Calculated properties

formula	symmetry	functional	remark	result
Na6LiBa2	No. 12	r²SCAN+rVV10	-	unit cell volume (18 atoms) 754.0 Å³
GeSc2Sb2Te7	No. 156	rev-vdW-DF2	-	conventional cell volume 363.1 Å³; number of atoms in the cell 12
C6H4ClNO	No. 4	PET-MAD-S 1.6+D3(BJ) (machine-learned potential)	-	volume of the unit cell 298.6 Å³; number of formula units Z 2
YCuMoWO8	No. 1	PET-OMat-S (machine-learned potential)	-	unit cell volume 159.8 Å³; number of formula units Z 1; volume per atom 13.31 Å³
In2Ga4P3As3	No. 1	r²SCAN	-	conventional cell volume 278.9 Å³; number of atoms in the cell 12
CaMgAu2	No. 123	PET-MAD-S 1.6 (machine-learned potential)	-	unit cell volume (4 atoms) 82.52 Å³
ZrTiZn4	No. 216	LDA	-	cell volume V (24 atoms) 355.1 Å³
NiMn2TiO6	No. 146	PET-OMat-S (machine-learned potential)	-	unit cell volume (hexagonal axes) 316.8 Å³; number of formula units Z 3
Ruddlesden–Popper Ba3Zr2O7	-	PBEsol	-	cell volume V (24 atoms) 382.2 Å³; volume per atom 15.92 Å³
MgMnCoPt	No. 111	PBEsol	-	volume of the conventional unit cell 213.0 Å³; number of formula units Z 4
LuAgOSe	No. 129	r²SCAN+D4	-	cell volume V (8 atoms) 139.8 Å³
HfIr2B2	I4/mmm	PBEsol	-	volume of the conventional unit cell (Z = 2) 121.6 Å³; volume per atom 12.16 Å³
SbBN2	No. 115	LDA	doubtful: it relaxed to a cell whose proportions differ from the given one's by over 8%	cell volume V 42.18 Å³; number of atoms in the cell 4
Ba2AgAs	No. 225	PBEsol	-	unit cell volume (Z = 4) 491.1 Å³
CsCl-type CsI	-	PBE	-	cell volume V 101.5 Å³; number of atoms in the cell 2
Mg2Sc2Pd5Pt7	No. 121	PBEsol	-	volume of the unit cell 484.7 Å³; number of atoms in the cell 32